We ran r²SCAN on γ''-NbNi₃ and found that its ⟨V_Bader⟩(Nb) is 12.3 Å3 and its ⟨V_Bader⟩(Ni) is 12.0 Å3.
When MgIrZnSi (P-6m2) is calculated with r²SCAN, the ⟨V_Bader⟩(Mg) is 5.5 Å3, the ⟨V_Bader⟩(Ir) is 27.8 Å3, the ⟨V_Bader⟩(Zn) is 15.1 Å3 and the ⟨V_Bader⟩(Si) is 13.7 Å3.
We ran r²SCAN on Li₈NbO₆ (P1̄) and found that its ⟨V_Bader⟩(Li) is 2.9 Å3, its ⟨V_Bader⟩(Nb) is 10.5 Å3 and its ⟨V_Bader⟩(O) is 16.0 Å3.
We ran r²SCAN on EuH₂SiO₄ (I4̄2d) and found that its ⟨V_Bader⟩(Eu) is 18.3 Å3, its ⟨V_Bader⟩(H) is 1.1 Å3, its ⟨V_Bader⟩(Si) is 2.8 Å3 and its ⟨V_Bader⟩(O) is 15.3 Å3.